Simulation summary

Hf2ZrSi2 (space group P4/mbm) was studied in r2SCAN meta-GGA, where its interband contribution to ε2 at 3 eV equals 13 and its interband contribution to ε2 at 5 eV equals 12.
LaTh2ON3 (space group No. 166) was studied in r2SCAN+rVV10, where its formation energy per atom equals -2.30 eV atom⁻¹.
Within r2SCAN+U, RaLa2Fe2O7 (space group No. 139) is found to have a formation energy per atom of -2.84 eV atom⁻¹.
Within r2SCAN+rVV10, GeO (space group No. 44) is found to have a hole effective mass along the b axis of 0.63 m₀, a hole effective mass along c of 2.0 m₀ and a hole effective mass along a of 4.5 m₀.
Within r2SCAN-L, Y2Se2Te (space group No. 164) is found to have a formation energy per atom of -1.85 eV atom⁻¹.
SmCuTeS (space group No. 61) was studied in r2SCAN meta-GGA, where its valence-band separation Ev1 − Ev2 equals 0.00 eV.
Within r2SCAN+rVV10, ordered Mg0.5Zn0.5Se (space group No. 8) is found to have a C44 of 26.4 GPa, a C55 of 23.5 GPa, a C66 of 15.9 GPa, a C15 of 3.0 GPa, a C25 of 7.4 GPa and a C35 of -9.7 GPa.
Within r2SCAN+rVV10, the (11-20) RhTe6Br3 surface (space group No. 167) (terminated by Br over Te2Br2) is found to have an E_surf of 0.18 J/m².
Within DFT (PBEsol), Sc3AuGa3Si2 (space group P-62m) is found to have a second-order elastic constant C33 of 170.4 GPa, a second-order elastic constant C44 of 61.27 GPa, a Voigt-Reuss-Hill Poisson ratio ν_VRH of 0.361, a polycrystalline P-wave velocity of 4.723 km s⁻¹, a shear sound speed (polycrystalline) of 2.204 km s⁻¹ and a Debye temperature from elastic constants of 287.1 K.
Within r2SCAN meta-GGA, beta-SbO2 is found to have a shear modulus of 75 GPa and a tensile modulus of 181 GPa.
CoPt3 (space group No. 221) ((001)-plane biaxial strain: +3%) was studied in r2SCAN meta-GGA, where its maximum spin magnetic moment on a single atom equals 2.310 μ_B. In the lab, unstrained CoPt3 (L1_2 ordered, Pm-3m) shows an ordered moment of 1.64 μB (for Co, bulk, chemically ordered, polarized neutron scattering).
Within r2SCAN meta-GGA, Hf6Co5Ni (space group Immm) is found to have a Fermi-level DOS projected onto Hf 5d orbitals (per eV per Hf atom) of 0.55, a Fermi-level DOS projected onto Co 3d orbitals (per eV per Co atom) of 0.22 and a Fermi-level DOS projected onto Ni 3d orbitals (per eV per Ni atom) of 0.60.
alpha-Na2NpO4 was studied in r2SCAN meta-GGA, where its magnetization M equals 0.00 Bohr magnetons per atom.
Within r2SCAN with HSE06 band edges, an arsenic dopant on a sulfur site in BiGa2S4 (space group No. 126) is found to have an unpaired-spin count for q = +1 of 0.00, an unpaired-spin count for q = 0 of 1 and an unpaired-spin count for q = -1 of 0.00.
Within r2SCAN meta-GGA, CdBeS2 (space group Pna21) is found to have a cv at 298 K of 0.451 J/g·K.
Within r2SCAN with HSE06's shift, amorphous Sb53Te28S19 (remark: a learned potential made the glass; this method failed a lab check: Tauc gap, between like materials) is found to have a theoretical Tauc optical gap of 0.600 eV.
Ac2SeH4 (space group R-3m) (on the lattice of Ac2SH4) was studied in DFT (PBEsol), where its second-order elastic constant C33 equals 137.4 GPa, its second-order elastic constant C44 equals 28.12 GPa, its Voigt-Reuss-Hill Poisson ratio ν_VRH equals 0.288, its polycrystalline P-wave velocity equals 4.060 km s⁻¹, its shear sound speed (polycrystalline) equals 2.215 km s⁻¹ and its Debye temperature from elastic constants equals 292.3 K.
RbPrTe4 (space group P4/nbm) was studied in r2SCAN+rVV10, where its avg. Bader charge (Rb) equals 0.79 e, its avg. Bader charge (Pr) equals 1.72 e and its avg. Bader charge (Te) equals -0.63 e.
Rb3LiPb4 (space group Cmcm) was studied in r2SCAN meta-GGA, where its theoretical energy band gap equals 0.54 eV.
Within r2SCAN meta-GGA, CoPd3Se4 (space group No. 84) is found to have a ρ of 7.39 g cm⁻³, an energy above the lowest-energy combination of other phases of 82 meV/atom and a crystal binding energy relative to isolated atoms of 3.68 eV atom⁻¹.
PtRh3Al4 (space group No. 229) was studied in OFR2, where its electronic DOS in a window of about ±0.2 eV centered on the Fermi energy equals 0.531 states/eV per atom.
VFeCo2 (space group No. 166) was studied in r2SCAN meta-GGA, where its ρλ product along the least favorable axis equals 15.6 ×10⁻¹⁶ Ω m² and its transport spin polarization equals 6 %.
La2CF (space group No. 166) was studied in r2SCAN meta-GGA, where its ε1 at 633 nm equals 3.2 and its dielectric loss factor ε″ at 633 nm wavelength equals 4.1.
Within r2SCAN meta-GGA, Lu4C7 (space group No. 14) is found to have a plasma energy ħω_p of 0.84 eV, a root-mean-square Fermi velocity of 4.14 ×10⁵ m/s, a figure of merit ρ0λ of 299 ×10⁻¹⁶ Ω m², a lowest free-carrier plasma energy of 0.32 eV, a largest principal value of ωp of 1.15 eV and a ρλ product along the best axis of 173 ×10⁻¹⁶ Ω m².
Ta2TiMo5 (space group I4/mmm) was studied in r2SCAN meta-GGA, where its mean atomic volume equals 16.1 A^3/atom.
FePSe (space group P21/c) was studied in r2SCAN meta-GGA, where its electron effective mass m* equals 2.90 m₀.
ZrPtAl (space group No. 189) was studied in r2SCAN meta-GGA, where its superconducting pairing gap equals 0.23 meV, its superconducting gap spread equals 62 %, its London penetration length equals 75 nm, its SC coherence length (ξ) equals 210 nm, its renormalized Sommerfeld coefficient γ0(1 + λep) equals 6.6 mJ/(K² mol of formula units) and its N_↑(EF) + N_↓(EF) equals 0.60 per eV per atom.
Within MS-B86bl, TaPd2P2 (space group No. 164) is found to have a mean atomic volume of 15.6 A^3/atom.
Within r2SCAN meta-GGA, Nb4GaC2 (space group No. 63) is found to have an incompressibility of 224 GPa.
Nb14WGa (space group No. 123) was studied in r2SCAN meta-GGA, where its ε1 at 633 nm equals -11 and its dielectric loss factor ε″ at 633 nm wavelength equals 23.
LaAlO3 (space group No. 2) was studied in r2SCAN shifted to the HSE06 gap, where its energy at which direct absorption first reaches 1 per micrometre equals 6.18 eV, its theoretical absorption onset relative to the band gap equals 0.16 eV, its energy at which direct absorption first reaches 10 per micrometre equals 6.50 eV, its coefficient of direct absorption for 589 nm light equals 0.00 per μm and its ideal solar cell efficiency η (thickness L = 0.5 μm, direct absorption) equals 0.0 %.
HfIn2 (space group No. 65) was studied in r2SCAN meta-GGA, where its mean atomic volume equals 21.7 A^3/atom.